Crystal  Space group  System  Functional  Remark  Result
NaPbAs  P63mc  -  r2SCAN shifted to the HSE06 gap with spin–orbit coupling  -  refractive index at 589 nm (across c) 4.51; refractive index at 589 nm (along c) 3.44
W5Si3  I4/mcm  dilute Ba solute  r²SCAN  it replaces W; with a chemical potential of 0.0 eV for the replaced atom  heat of solution from its element 6.41 eV
Sn2F3Cl  P213  neutral Cl vacancy, 24-atom cell  HSE  -  mean outward shift of the defect site's first shell of neighbours -0.015 Å; largest shift of a host atom 0.087 Å
LaMgAg  P-62m  -  r²SCAN  -  resistivity at 300 K (a) 110 μΩ cm; resistivity at 300 K (c) 55 μΩ cm
CoPSe  Pmn21  -  r²SCAN  -  density of states within about 0.2 eV of the Fermi level 0.040 states/eV per atom
NbW2S4  C2/m  -  HSE  -  calculated band gap 0.00 eV
Sr2NbN3  C2/c  Nb_Sr, Wyck. 8f, x/a = 0.23, y/b = 0.12, z/c = 0.42  HSE  -  transition level above valence band (0/-1) 2.92 eV; transition level below conduction band (0/-1) 0.44 eV
Mo3PtGaN  P213  -  r²SCAN  -  shear modulus 113 GPa; Young's modulus 299 GPa; Poisson ratio 0.32; density 11.8 g/cm³; hydrostatic bulk modulus 275 GPa; universal anisotropy index 0.07
TaVWMo3  P21/m  -  r²SCAN  -  electrons per atom (filled shells, Ta 5d) 4.0; band centre from the Fermi level (filled shells, Ta 5d) -2.18 eV; electrons per atom (filled shells, V 3d) 3.8; band centre from the Fermi level (filled shells, V 3d) -1.59 eV; electrons per atom (filled shells, W 5d) 4.9; band centre from the Fermi level (filled shells, W 5d) -2.73 eV
LaCo2  P6/mmm  -  r²SCAN  -  field gradient Vzz (La) -10.1 ×10²¹ V/m²; field gradient's asymmetry (La) 0.00; quadrupole coupling size (La) 50.3 MHz; highest NQR line (La) 10.8 MHz; field gradient Vzz (Co) 3.49 ×10²¹ V/m²; field gradient's asymmetry (Co) 0.00
Y2MgAl  Fm-3m  element: Al  r²SCAN  -  surface energy of the lowest termination of the easiest face 1.14 J/m²
C2H4N8O2Zn  C2/c  -  r2SCAN+rVV10  -  electron mass (at 4° from c) 2.8 m_e; electron mass (at 4° from the normal to the bc plane) 5.7 m_e; electron mass (along b) 14 m_e
LiPrW2O8  P-1  -  r²SCAN  -  electrons per atom (filled shells, Pr 5d) 1.1; band centre from the valence band top (filled shells, Pr 5d) -2.78 eV; electrons per atom (filled shells, W 5d) 3.1; band centre from the valence band top (filled shells, W 5d) -3.78 eV; electrons per atom (filled shells, O 2p) 4.8; band centre from the valence band top (filled shells, O 2p) -2.02 eV
La2Ni4Al5  Fmmm  -  r²SCAN  -  bulk modulus 100 GPa
Ba2ZrH8  Pnma  -  r2SCAN shifted to the HSE06 gap  -  onset of direct absorption at 1 per μm 4.02 eV; calculated onset above band gap 0.18 eV; onset of direct absorption at 10 per μm 4.15 eV; direct absorption at 589 nm 0.00 per μm; efficiency of an ideal solar cell 0.5 μm thick by direct absorption 0.0 %
Ca2CdP2  Cmc21  holes  HSE06 with spin–orbit coupling  -  highest power factor over relaxation time (with a coefficient of at least 100 microvolt per K, 300 K) 4.6 ×10¹⁰ W/(m K² s)
TeS  P3121  -  r2SCAN+rVV10  -  volume 28.6 Å³ per atom
MgBeSn2P4  I-4  Vac_Sn, Wyckoff position 2d (0, 0.5, 0.75), growth conditions most favorable for the defect  r2SCAN with HSE06 band edges  further charges may be stable  formation energy with Fermi level at valence band top (charge -4) 9.95 eV
Cu6TaNbTe8  P-4m2  -  HSE  -  calculated band gap 1.62 eV
Ra4Te3Se  Cmmm  -  r2SCAN+rVV10  -  electron mass (along c) 0.40 m_e; electron mass (along a) 0.40 m_e; electron mass (along b) 0.45 m_e
ScSbO4  Cmmm  temperature: 300  r²SCAN  -  lattice thermal conductivity along c at 300 K by the Boltzmann equation in r2SCAN 51.17 W/(m K)
arsenopyrite (FeAsS)  -  Vac_As  r2SCAN with HSE06 band edges  further charges may be stable  transition level above valence band (+1/0) 0.44 eV; transition level below conduction band (+1/0) 0.84 eV; transition level above valence band (0/-1) 0.73 eV; transition level below conduction band (0/-1) 0.55 eV
MgZrPd2Bi2  I-42d  at 600 K  r²SCAN  metallic, and in good metals electrons carry most of the heat; the lattice part leaves out scattering by electrons, so may be too high  lattice thermal conductivity 2.3 W/(m K); isotopically pure lattice thermal conductivity 2.3 W/(m K); lattice thermal conductivity in 100 nm grains 1.6 W/(m K); lattice thermal diffusivity 1.3 mm²/s; isochoric heat capacity 1.81 MJ/(m³ K); heat capacity weighted anharmonic linewidth percent of frequency 2.4
PbSbF7  P-1  -  HSE  -  electronic permittivity 2.56; refractive index 1.60; birefringence 0.022; reflectance below the gap 0.053; electronic polarisability 9.93 Å³ per formula unit